hybrid DFT (HSE06) predicts that a random solid solution of Cd0.625Zn0.375GeAs2 (No. 122) has a calculated band-gap bowing of 0.18 eV.
r2SCAN + SOC gives O2 Sc1 (No. 12) a valence-band spin splitting Δv of 0.00 meV, a valence-band spin-splitting constant of 0.00 eV Å, a spin-splitting energy ΔE (CB) of 0.00 meV and a linear spin-splitting coefficient of the conduction band of 0.00 eV Å.
r2SCAN+rVV10 predicts that Cl4 Mg1 Rb1 Tl1 (No. 11) has a cell volume per atom of 29.5 Å^3/atom.
r2SCAN + SOC predicts that Cu2 Mn2 Pd2 Pt1 (No. 12) has a magnetocrystalline anisotropy constant of 0.97 MJ/m³ and a magnetocrystalline energy of 0.29 meV per magnetic atom.